Calculated properties

formula; space group; case; theory; remark; result
NaMg2Zn2Bi3; R-3m, #166; -; PET-MAD-S 1.6 (machine-learned potential); -; "elastic stiffness c44 11.25 GPa; polycrystalline Poisson's ratio ν (Hill average) 0.241; polycrystalline longitudinal sound velocity 2.852 km s⁻¹; polycrystalline transverse sound velocity 1.665 km s⁻¹; θD from the mean sound velocity 180.9 K"
Sc2Rh4Cu2B; I4/mmm, #139; -; MACE-MPA-0 (machine-learned potential); -; "elastic stiffness c44 32.20 GPa; polycrystalline Poisson's ratio ν (Hill average) 0.361; polycrystalline longitudinal sound velocity 5.228 km s⁻¹; polycrystalline transverse sound velocity 2.437 km s⁻¹; θD from the mean sound velocity 339.0 K"
CoIn2; Fm-3m, #225; -; DFT-PBEsol; -; "elastic stiffness c44 36.02 GPa; polycrystalline Poisson's ratio ν (Hill average) 0.322; polycrystalline longitudinal sound velocity 4.257 km s⁻¹; polycrystalline transverse sound velocity 2.183 km s⁻¹; θD from the mean sound velocity 272.8 K"
chalcopyrite CuBSe2; I-42d, #122; -; PET-OMAD-S (machine-learned potential); -; "elastic stiffness c44 62.51 GPa; highest zone-center phonon frequency of the computed cell 574.5 cm^-1; polycrystalline Poisson's ratio ν (Hill average) 0.280; polycrystalline longitudinal sound velocity 5.271 km s⁻¹; polycrystalline transverse sound velocity 2.914 km s⁻¹; θD from the mean sound velocity 379.4 K"
Ga2Te5; I4/m; -; hybrid DFT (HSE06); -; "elastic stiffness c44 14.04 GPa; polycrystalline Poisson's ratio ν (Hill average) 0.111; polycrystalline longitudinal sound velocity 2.579 km s⁻¹; polycrystalline transverse sound velocity 1.706 km s⁻¹; θD from the mean sound velocity 174.3 K"
Sc2Zn2SiGe; P-6m2, #187; -; PET-OMat-S (machine-learned potential); -; "elastic stiffness c44 69.98 GPa; polycrystalline Poisson's ratio ν (Hill average) 0.258; polycrystalline longitudinal sound velocity 5.408 km s⁻¹; polycrystalline transverse sound velocity 3.091 km s⁻¹; θD from the mean sound velocity 396.7 K"
Zr4RuAlC2; P-6m2, #187; -; PET-OMat-S (machine-learned potential); -; "elastic stiffness c44 50.24 GPa; polycrystalline Poisson's ratio ν (Hill average) 0.294; polycrystalline longitudinal sound velocity 5.854 km s⁻¹; polycrystalline transverse sound velocity 3.164 km s⁻¹; θD from the mean sound velocity 412.4 K"
YSeF; P-6m2, #187; -; PET-MAD-S 1.6 (machine-learned potential); -; "elastic stiffness c44 41.34 GPa; polycrystalline Poisson's ratio ν (Hill average) 0.281; polycrystalline longitudinal sound velocity 5.280 km s⁻¹; polycrystalline transverse sound velocity 2.912 km s⁻¹; θD from the mean sound velocity 366.4 K"
Cu6S3Se2Te; R3m; -; MACE-MPA-0 (machine-learned potential); -; "elastic stiffness c44 14.06 GPa; polycrystalline Poisson's ratio ν (Hill average) 0.388; polycrystalline longitudinal sound velocity 4.051 km s⁻¹; polycrystalline transverse sound velocity 1.731 km s⁻¹; θD from the mean sound velocity 214.2 K"
TiRhCuAl; F-43m; -; DFT-PBEsol; -; "elastic stiffness c44 94.17 GPa; polycrystalline Poisson's ratio ν (Hill average) 0.359; polycrystalline longitudinal sound velocity 5.865 km s⁻¹; polycrystalline transverse sound velocity 2.747 km s⁻¹; θD from the mean sound velocity 385.3 K"
Ag2HgGeS4; I-42m, #121; -; DFT-PBEsol; -; "elastic stiffness c44 23.82 GPa; polycrystalline Poisson's ratio ν (Hill average) 0.378; polycrystalline longitudinal sound velocity 3.947 km s⁻¹; polycrystalline transverse sound velocity 1.747 km s⁻¹; θD from the mean sound velocity 208.1 K"
MgTaCo6; P4/mmm, #123; -; EAM (force field); -; "elastic stiffness c44 87.95 GPa; polycrystalline Poisson's ratio ν (Hill average) 0.343; polycrystalline longitudinal sound velocity 5.377 km s⁻¹; polycrystalline transverse sound velocity 2.627 km s⁻¹; θD from the mean sound velocity 371.7 K"
Nb2CuC MAX phase; -; -; SevenNet-l3i5 (machine-learned potential); -; "elastic stiffness c44 86.46 GPa; polycrystalline Poisson's ratio ν (Hill average) 0.354; polycrystalline longitudinal sound velocity 5.919 km s⁻¹; polycrystalline transverse sound velocity 2.813 km s⁻¹; θD from the mean sound velocity 387.4 K"
ordered Cd0.25Hg0.75Te; I-42m, #121; -; DFT-PBEsol; -; "elastic stiffness c44 20.46 GPa; polycrystalline Poisson's ratio ν (Hill average) 0.349; polycrystalline longitudinal sound velocity 2.864 km s⁻¹; polycrystalline transverse sound velocity 1.381 km s⁻¹; θD from the mean sound velocity 142.1 K"
ordered Si0.5Ge0.5; P-6m2, #187; -; MACE-MPA-0 (machine-learned potential); -; "elastic stiffness c44 40.82 GPa; polycrystalline Poisson's ratio ν (Hill average) 0.262; HV (empirical estimate) 7.051 GPa; polycrystalline longitudinal sound velocity 6.147 km s⁻¹; polycrystalline transverse sound velocity 3.492 km s⁻¹; θD from the mean sound velocity 413.5 K"
CaTi2Ga4; I4/mmm, #139; -; PET-OMat-S (machine-learned potential); -; "elastic stiffness c44 47.98 GPa; polycrystalline Poisson's ratio ν (Hill average) 0.220; polycrystalline longitudinal sound velocity 5.156 km s⁻¹; polycrystalline transverse sound velocity 3.088 km s⁻¹; θD from the mean sound velocity 388.3 K"
Hg2Zn5Te7; I-4m2, #119; -; Stillinger-Weber (force field); -; "elastic stiffness c44 20.12 GPa; polycrystalline Poisson's ratio ν (Hill average) 0.335; polycrystalline longitudinal sound velocity 3.361 km s⁻¹; polycrystalline transverse sound velocity 1.674 km s⁻¹; θD from the mean sound velocity 180.3 K"
CoCuBi3; P6_3mc, #186; -; MACE-MPA-0 (machine-learned potential); -; "elastic stiffness c44 27.16 GPa; polycrystalline Poisson's ratio ν (Hill average) 0.366; polycrystalline longitudinal sound velocity 2.836 km s⁻¹; polycrystalline transverse sound velocity 1.303 km s⁻¹; θD from the mean sound velocity 153.2 K"
Ag5In; P-62m, #189; -; PET-OMAD-S (machine-learned potential); -; "elastic stiffness c44 26.95 GPa; polycrystalline Poisson's ratio ν (Hill average) 0.378; polycrystalline longitudinal sound velocity 3.697 km s⁻¹; polycrystalline transverse sound velocity 1.638 km s⁻¹; θD from the mean sound velocity 212.7 K"
Hf5Cu; P4/mmm, #123; -; MACE-MPA-0 (machine-learned potential); -; "elastic stiffness c44 62.10 GPa; polycrystalline Poisson's ratio ν (Hill average) 0.324; polycrystalline longitudinal sound velocity 3.659 km s⁻¹; polycrystalline transverse sound velocity 1.867 km s⁻¹; θD from the mean sound velocity 227.4 K"
ZnHg2Te3; I-4m2, #119; -; PET-MAD-S 1.6 (machine-learned potential); -; "elastic stiffness c44 22.78 GPa; polycrystalline Poisson's ratio ν (Hill average) 0.335; polycrystalline longitudinal sound velocity 2.969 km s⁻¹; polycrystalline transverse sound velocity 1.479 km s⁻¹; θD from the mean sound velocity 154.0 K"
YMnPdGe2; I-4m2, #119; -; PET-OMat-S (machine-learned potential); -; "elastic stiffness c44 47.09 GPa; polycrystalline Poisson's ratio ν (Hill average) 0.313; polycrystalline longitudinal sound velocity 4.547 km s⁻¹; polycrystalline transverse sound velocity 2.373 km s⁻¹; θD from the mean sound velocity 300.4 K"
ZrNb3C2P2; P3m1, #156; -; MACE-MPA-0 (machine-learned potential); -; "elastic stiffness c44 151.0 GPa; polycrystalline Poisson's ratio ν (Hill average) 0.271; polycrystalline longitudinal sound velocity 7.620 km s⁻¹; polycrystalline transverse sound velocity 4.272 km s⁻¹; θD from the mean sound velocity 585.7 K"
AlLaNi2As2; P-3m1, #164; -; SevenNet-0 (machine-learned potential); doubtful: the cell is unstable against strain in DFT; "elastic stiffness c44 23.21 GPa; polycrystalline Poisson's ratio ν (Hill average) 0.407; polycrystalline longitudinal sound velocity 4.194 km s⁻¹; polycrystalline transverse sound velocity 1.659 km s⁻¹; θD from the mean sound velocity 218.0 K"
Al3P2As; P-4m2; -; PET-OMat-S (machine-learned potential); -; "elastic stiffness c44 56.38 GPa; polycrystalline Poisson's ratio ν (Hill average) 0.260; HV (empirical estimate) 6.645 GPa; polycrystalline longitudinal sound velocity 6.987 km s⁻¹; polycrystalline transverse sound velocity 3.982 km s⁻¹; θD from the mean sound velocity 472.2 K"
ordered HgS0.25Se0.75; P3m1, #156; keeping the Cd4SSe3 lattice; PET-OMat-S (machine-learned potential); -; "elastic stiffness c44 12.11 GPa; polycrystalline Poisson's ratio ν (Hill average) 0.377; polycrystalline longitudinal sound velocity 2.998 km s⁻¹; polycrystalline transverse sound velocity 1.333 km s⁻¹; θD from the mean sound velocity 145.9 K"
Mg5PrY2; I4/mmm, #139; -; SevenNet-0 (machine-learned potential); -; "elastic stiffness c44 20.69 GPa; polycrystalline Poisson's ratio ν (Hill average) 0.329; polycrystalline longitudinal sound velocity 4.269 km s⁻¹; polycrystalline transverse sound velocity 2.155 km s⁻¹; θD from the mean sound velocity 240.1 K"
ZnPtPd2; P4/mmm; -; PET-OMAD-S (machine-learned potential); -; "elastic stiffness c44 92.62 GPa; polycrystalline Poisson's ratio ν (Hill average) 0.372; polycrystalline longitudinal sound velocity 4.312 km s⁻¹; polycrystalline transverse sound velocity 1.947 km s⁻¹; θD from the mean sound velocity 269.6 K"
CaLaSe2; P4/mmm, #123; -; PET-OMAD-S (machine-learned potential); -; "elastic stiffness c44 15.27 GPa; polycrystalline Poisson's ratio ν (Hill average) 0.290; polycrystalline longitudinal sound velocity 4.281 km s⁻¹; polycrystalline transverse sound velocity 2.327 km s⁻¹; θD from the mean sound velocity 259.6 K"
Na3Sr3As2Sb; P-62m, #189; -; MACE-MPA-0+D3(BJ) (machine-learned potential); -; "elastic stiffness c44 28.49 GPa; highest zone-center phonon frequency of the computed cell 209.9 cm^-1; polycrystalline Poisson's ratio ν (Hill average) 0.225; polycrystalline longitudinal sound velocity 4.299 km s⁻¹; polycrystalline transverse sound velocity 2.563 km s⁻¹; θD from the mean sound velocity 280.2 K"
ordered Mg0.8Zn0.2Te; R3m, #160; -; PET-OMAD-S (machine-learned potential); -; "elastic stiffness c44 8.82 GPa; polycrystalline Poisson's ratio ν (Hill average) 0.362; polycrystalline longitudinal sound velocity 3.518 km s⁻¹; polycrystalline transverse sound velocity 1.637 km s⁻¹; θD from the mean sound velocity 172.4 K"
IrSi2; Fm-3m, #225; -; DFT (LDA); -; "elastic stiffness c44 33.76 GPa; polycrystalline Poisson's ratio ν (Hill average) 0.439; polycrystalline longitudinal sound velocity 4.969 km s⁻¹; polycrystalline transverse sound velocity 1.643 km s⁻¹; θD from the mean sound velocity 225.4 K"